Calculations on Na₈SnSi₆O₁₈ (space group No. 166) with r²SCAN yield a VB1–VB2 splitting of 0.00 eV.